DFT results

DFT (r2SCAN) gives Rb3TaO4 [C2] a conventional cell volume of 378.4 Å³ and a number of formula units Z of 2.
DFT (PBEsol) predicts that KI [Fm-3m] has a volume of the conventional unit cell of 345.2 Å³, a number of formula units Z of 4 and a volume per atom of 43.14 Å³.
mBEEF predicts that FePtNi [I4mm] has a unit cell volume of 74.94 Å³ and a number of formula units Z of 2.
DFT (PBE) predicts that RuFe2Ni [P4/mmm] has a volume of the conventional unit cell (Z = 1) of 49.72 Å³ and a volume per atom of 12.43 Å³.
DFT (PBE) predicts that ordered SrHf0.5Ti0.5O3 [I4/m] has a unit cell volume of 261.5 Å³ and a number of atoms in the cell of 20.
DFT (r2SCAN) predicts that KAc2CuO5 [P4/mbm] has a unit cell volume of 291.4 Å³, a number of formula units Z of 2 and a volume per atom of 16.19 Å³.
DFT (LDA) gives Pb2SSe [P4mm] a conventional cell volume of 103.5 Å³, a number of formula units Z of 1 and a volume per atom of 25.87 Å³.
rSCAN gives B2 AlRu a unit cell volume of 26.49 Å³ and a number of formula units Z of 1.
hybrid DFT (HSE06) gives Li5CdO3 [P2/m] a unit-cell volume (Z = 2) of 191.5 Å³.
hybrid DFT (HSE06) predicts that Ti5Ni3 [Im-3m] has a volume of the unit cell (16 atoms) of 223.2 Å³.
DFT (r2SCAN) predicts that La11Co4In9 [P2/m] has a conventional cell volume (Z = 1) of 660.5 Å³.
DFT (r2SCAN) predicts that NbV4Rh5 [P4/mmm] has a unit cell volume (10 atoms) of 138.8 Å³.